Calculated properties

Hf4NbN5 (I4/mmm)
functional: vdW-DF
unit cell volume (20 atoms): 238.5 Å³
volume per atom: 11.93 Å³

CuGeAs2 (I-42d, No. 122)
functional: PET-OMAD-S (machine-learned potential)
unit cell volume: 337.1 Å³
number of formula units Z: 4

Mn3Pt (Pm-3m, No. 221)
functional: MACE-MPA-0 (machine-learned potential)
unit cell volume (Z = 1): 53.91 Å³
volume per atom: 13.48 Å³

La8Hf15CoIr16 (P-4m2, No. 115)
functional: r²SCAN
unit cell volume: 886.0 Å³
number of atoms in the cell: 40